Calculated properties

InGa2PAs2 (space group I-4m2) by PET-OMat-S (machine-learned potential) -> elastic tensor component C44 43.47 GPa, Poisson's ratio from the Hill-averaged bulk and shear moduli 0.262, hardness (Vickers, empirical estimate) 5.086 GPa, polycrystalline longitudinal sound velocity 4.620 km s⁻¹, aggregate shear-wave velocity VS 2.623 km s⁻¹, Debye temperature (elastic) 298.6 K
Bi2TeO6 (space group P21/c) by r²SCAN -> calculated density 8.92 g/cc, E_coh 3.92 eV atom⁻¹
Al₂TaTi (space group P4/mmm) by MACE-MPA-0 (machine-learned potential) -> softest optical mode frequency at q = 0 (negative if unstable) 111.8 cm^-1
thallium tetrachlorozincate (Tl₂ZnCl₄) (space group I4̄2m) by r²SCAN -> calculated density 4.95 g/cc, energy above the convex hull of competing phases 34 meV/atom, E_coh 2.82 eV atom⁻¹
K₂Mn₂NiS₄ (space group C222) by r²SCAN -> largest atomic magnetic moment 4.03 μ_B, μ0M 0.00 T, energy of the lowest non-ferromagnetic order relative to the ferromagnetic state -4 meV per magnetic atom
antiferrodistortive strontium titanate by r²SCAN -> calculated density 5.11 g/cc, energy above the convex hull of competing phases -47 meV/atom, E_coh 6.45 eV atom⁻¹ [lab value: SrTiO3 (Pm-3m): density = 5.1 g/cm³]
F₄MoN₂Si (space group Amm2), on the lattice of GeMoN2F4 by PBE+D3(BJ) (remark: doubtful) -> CBM effective mass 2.75 m_e
hexagonal LaCl3 (space group P63/m), -3% biaxial strain in the (0001) plane by PBEsol -> softest optical mode frequency at q = 0 (negative if unstable) 83.14 cm^-1, average κL at 300 K 2.777 W/(m K), in-plane (⊥ c) lattice thermal conductivity at 300 K 2.250 W/(m K), lattice thermal conductivity parallel to c (300 K) 3.830 W/(m K), mean κ_lat of the monoisotopic crystal at T = 300 K 2.801 W/(m K)
AlB3As4 (space group P-43m) by PBEsol -> atomic volume 15.9 Å3/atom
gold(I) sulfide (Au₂S) (space group Pn3̄m), -1% biaxial strain in the (001) plane by PBEsol -> softest optical mode frequency at q = 0 (negative if unstable) 14.96 cm^-1
alpha-AgGaO2 (space group R-3m) by a calculation of effective masses (r2SCAN on HSE06's structure, without spin-orbit coupling) -> average hole effective mass (r2SCAN) 1.01 m_e, electron effective mass for density of states calculations 0.37 m_e, minimum directional electron effective mass 0.25 m_e, electron effective mass in the heaviest direction 0.47 m_e, vertical energy gap from the conduction band edge to the next band up 4.74 eV, DOS effective mass md* for holes 5.59 m_e
HfBeAs2 (space group P3m1) by r²SCAN -> atomic volume 18.9 Å3/atom